Within GGA-PBEsol, Pb₅CdS₃Te₃ (P3m1) is found to have an onset of the high-absorption region (α ≥ 10/μm) of 1.173 eV, a reflectance (589 nm) of 60.12 %, a refractive index at a wavelength of 589 nm of 5.966, a k (589 nm) of 3.363, a refractive index at a wavelength of 193 nm of 1.232 and a k (193 nm) of 1.726.